SrAlSb<sub>2</sub> (#15) was studied in r2SCAN+rVV10, where its energy above hull equals 102 meV/atom, its cohesive energy equals 3.44 eV/atom, its density equals 4.60 g/cm³ and its formation energy with spin-orbit coupling equals -0.616 eV/atom.
Na<sub>4</sub>TiSe<sub>4</sub> (#15) was studied in r2SCAN+rVV10, where its energy above hull equals 0.0 meV/atom, its cohesive energy equals 3.58 eV/atom and its density equals 3.39 g/cm³.
Within r2SCAN+rVV10, C₃H₄N₃ORbS₃ (P-1) is found to have an energy above hull of 77 meV/atom, a cohesive energy of 4.39 eV/atom and a density of 2.22 g/cm³.
Within r²SCAN, Ra<sub>2</sub>YOsO<sub>6</sub> (#225) is found to have an energy above hull of 0.0 meV/atom, a cohesive energy of 5.93 eV/atom, a density of 9.09 g/cm³ and a formation energy with spin-orbit coupling of -2.704 eV/atom.
Within r2SCAN+U, Cd2MnPuO6 (R-3) is found to have an energy above hull of 116 meV/atom, a density of 8.20 g/cm³ and a formation energy with spin-orbit coupling of -2.126 eV/atom.
Within r²SCAN, KNH<sub>2</sub>SO<sub>3</sub> (#57) is found to have an energy above hull of 69 meV/atom, a cohesive energy of 3.97 eV/atom and a density of 2.23 g/cm³.
Within r²SCAN, HfNF (#166) is found to have an energy above hull of 51 meV/atom, a cohesive energy of 6.81 eV/atom, a density of 10.17 g/cm³ and a formation energy with spin-orbit coupling of -2.791 eV/atom.
Within r2SCAN+rVV10, InOBr (#59) is found to have an energy above hull of 0.0 meV/atom, a cohesive energy of 3.84 eV/atom and a density of 5.49 g/cm³.
CHCuN<sub>7</sub> (#19) was studied in r2SCAN+rVV10, where its energy above hull equals 435 meV/atom, its cohesive energy equals 4.43 eV/atom and its density equals 2.47 g/cm³.
Within r²SCAN, Ba<sub>2</sub>Mg<sub>12</sub>Si<sub>7</sub> (#147) is found to have an energy above hull of 15 meV/atom, a cohesive energy of 3.00 eV/atom and a density of 2.72 g/cm³.
MnAl<sub>2</sub>WO<sub>8</sub> (#65) was studied in r2SCAN+U, where its energy above hull equals 35 meV/atom and its density equals 6.05 g/cm³.
Within r2SCAN+rVV10, AuSnPSe<sub>3</sub> (#2) is found to have an energy above hull of 133 meV/atom, a cohesive energy of 3.30 eV/atom, a density of 6.04 g/cm³ and a formation energy with spin-orbit coupling of -0.140 eV/atom.